Simulation summary

In4NiPt in P4/mmm was studied in r2SCAN, where its real permittivity ε′ at 633 nm equals -5.2 and its imaginary part of the dielectric constant at a wavelength of 633 nm equals 11. Within r2SCAN, Ni4CuSb in C2/m is found to have a real permittivity ε′ at 633 nm of -5.0 and an imaginary part of the dielectric constant at a wavelength of 633 nm of 14. InPt2Y in P21/m was studied in r2SCAN, where its real permittivity ε′ at 633 nm equals -3.5 and its imaginary part of the dielectric constant at a wavelength of 633 nm equals 19. fcc platinum was studied in r2SCAN, where its real permittivity ε′ at 633 nm equals -26 and its imaginary part of the dielectric constant at a wavelength of 633 nm equals 22. Within r2SCAN, Ga5Lu3Ni in P-62m is found to have a real permittivity ε′ at 633 nm of 4.1 and an imaginary part of the dielectric constant at a wavelength of 633 nm of 26. CuMg3Y3Zn2 in P-62m was studied in r2SCAN, where its real permittivity ε′ at 633 nm equals -15 and its imaginary part of the dielectric constant at a wavelength of 633 nm equals 18. VB3 in C2/m was studied in r2SCAN, where its real permittivity ε′ at 633 nm equals 6.3 and its imaginary part of the dielectric constant at a wavelength of 633 nm equals 26. Ag2MgSr2 in C2/m was studied in r2SCAN, where its real permittivity ε′ at 633 nm equals -12 and its imaginary part of the dielectric constant at a wavelength of 633 nm equals 8.4. Within r2SCAN, AlCoSi in F-43m is found to have a real permittivity ε′ at 633 nm of -9.7 and an imaginary part of the dielectric constant at a wavelength of 633 nm of 13. GaPdSrZn in R3m was studied in r2SCAN, where its real permittivity ε′ at 633 nm equals -8.9 and its imaginary part of the dielectric constant at a wavelength of 633 nm equals 8.0. La6P2Se3Sn in C2/m was studied in r2SCAN+rVV10, where its real permittivity ε′ at 633 nm equals 4.2 and its imaginary part of the dielectric constant at a wavelength of 633 nm equals 4.7. Within r2SCAN, Au2InRh in P4/mmm is found to have a real permittivity ε′ at 633 nm of -0.14 and an imaginary part of the dielectric constant at a wavelength of 633 nm of 17. AgBiSn2S4 in P2/m was studied in r2SCAN, where its real permittivity ε′ at 633 nm equals 13 and its imaginary part of the dielectric constant at a wavelength of 633 nm equals 25. Within r2SCAN, InLa6Ru2 in C2/m is found to have a real permittivity ε′ at 633 nm of -0.41 and an imaginary part of the dielectric constant at a wavelength of 633 nm of 22. La6P2S3Si in C2/m was studied in r2SCAN+rVV10, where its real permittivity ε′ at 633 nm equals 4.2 and its imaginary part of the dielectric constant at a wavelength of 633 nm equals 4.2. ordered Mg0.5Zn0.5Pd3 in P4/mmm was studied in r2SCAN, where its real permittivity ε′ at 633 nm equals -5.0 and its imaginary part of the dielectric constant at a wavelength of 633 nm equals 17.